SrMg4Ga2 (Cmmm) was studied in r²SCAN, where its perceptual lightness L* equals 85, its color coordinate a* equals 2, its b* equals 1 and its C* (CIELAB color) equals 2.
MoCrNi2 (I4/mmm) was studied in r²SCAN, where its perceptual lightness L* equals 84, its color coordinate a* equals 0.00, its b* equals 3 and its C* (CIELAB color) equals 3.
C15 EuPt<sub>2</sub> was studied in r²SCAN, where its perceptual lightness L* equals 82, its color coordinate a* equals 0.00, its b* equals 3 and its C* (CIELAB color) equals 3.
CaY<sub>2</sub>S<sub>3</sub> (Immm) was studied in r²SCAN, where its perceptual lightness L* equals 78, its color coordinate a* equals 7, its b* equals 78 and its C* (CIELAB color) equals 79.
Within r²SCAN, SrMgIr (Pnma) is found to have a perceptual lightness L* of 76, a color coordinate a* of 1, a b* of 0.00 and a C* (CIELAB color) of 1.
Within r²SCAN, Sc<sub>2</sub>MoInC (P4/mmm) is found to have a perceptual lightness L* of 75, a color coordinate a* of 4, a b* of 3 and a C* (CIELAB color) of 5.
Within r²SCAN, Sc<sub>2</sub>Ru<sub>5</sub>AlSi<sub>2</sub> (P4/mbm) is found to have a perceptual lightness L* of 73, a color coordinate a* of -2, a b* of 0.00 and a C* (CIELAB color) of 2.
Within r²SCAN, RuIr<sub>5</sub>B<sub>4</sub> (C2/m) is found to have a perceptual lightness L* of 77, a color coordinate a* of 1, a b* of 6 and a C* (CIELAB color) of 6.
Within r²SCAN, Pd<sub>4</sub>Ag<sub>2</sub>Au<sub>3</sub> (C2/m) is found to have a perceptual lightness L* of 81, a color coordinate a* of 1, a b* of 4 and a C* (CIELAB color) of 4.
YRu<sub>3</sub>B<sub>2</sub> (P6/mmm) was studied in r²SCAN, where its perceptual lightness L* equals 73, its color coordinate a* equals 11, its b* equals 1 and its C* (CIELAB color) equals 11.
Within r²SCAN, Zr<sub>6</sub>NiC<sub>4</sub> (Cmcm) is found to have a perceptual lightness L* of 71, a color coordinate a* of 0.00, a b* of 0.00 and a C* (CIELAB color) of 1.
Zr<sub>3</sub>Ti<sub>2</sub>Zn<sub>3</sub> (Immm) was studied in r²SCAN, where its perceptual lightness L* equals 78, its color coordinate a* equals 0.00, its b* equals -1 and its C* (CIELAB color) equals 1.